Computed values

## MnIr2 (Cm)
DFT (r2SCAN) results
E_p,mid/E_p,max of the three principal plasma energies: 0.74
flat-surface absorptance averaged over the solar spectrum: 33 %
visible light transmittance of a film 10 nm thick: 12 %
localised surface plasmon Q factor (−ε_1/ε_2) for 633 nm light: 0.08
reflectivity at 633 nm: 64 %
reflectivity difference ΔR between polarisations at λ = 633 nm: 5 points

## Zr2GeAs3 (P-4m2)
DFT (r2SCAN) results
E_p,mid/E_p,max of the three principal plasma energies: 1
flat-surface absorptance averaged over the solar spectrum: 47 %
visible light transmittance of a film 10 nm thick: 24 %
localised surface plasmon Q factor (−ε_1/ε_2) for 633 nm light: 0.00
reflectivity at 633 nm: 46 %
reflectivity difference ΔR between polarisations at λ = 633 nm: 3 points

## HfCu (P4/nmm)
DFT (r2SCAN) results
E_p,mid/E_p,max of the three principal plasma energies: 1
flat-surface absorptance averaged over the solar spectrum: 45 %
localised surface plasmon Q factor (−ε_1/ε_2) for 1064 nm light: 0.00
reflectivity at 1064 nm: 46 %
reflectivity difference ΔR between polarisations at λ = 1064 nm: 10 points

## CoHf6N4 (Cmcm)
DFT (r2SCAN) results
E_p,mid/E_p,max of the three principal plasma energies: 0.95
flat-surface absorptance averaged over the solar spectrum: 42 %
visible light transmittance of a film 10 nm thick: 29 %
localised surface plasmon Q factor (−ε_1/ε_2) for 633 nm light: 0.21
reflectivity at 633 nm: 56 %
reflectivity difference ΔR between polarisations at λ = 633 nm: 12 points

## Ag5Al3 (C2/m)
DFT (r2SCAN) results
E_p,mid/E_p,max of the three principal plasma energies: 0.95
flat-surface absorptance averaged over the solar spectrum: 26 %
visible light transmittance of a film 10 nm thick: 19 %
localised surface plasmon Q factor (−ε_1/ε_2) for 633 nm light: 0.66
reflectivity at 633 nm: 71 %
reflectivity difference ΔR between polarisations at λ = 633 nm: 5 points

## ZrNbP (Pnma)
DFT (r2SCAN) results
E_p,mid/E_p,max of the three principal plasma energies: 0.99
flat-surface absorptance averaged over the solar spectrum: 44 %
visible light transmittance of a film 200 nm thick: 0.00 %
localised surface plasmon Q factor (−ε_1/ε_2) for 555 nm light: 0.00
reflectivity at 555 nm: 55 %
reflectivity difference ΔR between polarisations at λ = 555 nm: 1 points